Simulation summary

| formula | symmetry | functional | result |
|---|---|---|---|
| RhIn2 | I4/mcm, no. 140 | WC | unit cell volume (12 atoms) 237.9 Å³ |
| (CNCl)3(CCl4) | Pm, no. 6 | r2SCAN+D4 | unit cell volume 326.8 Å³; number of formula units Z 1 |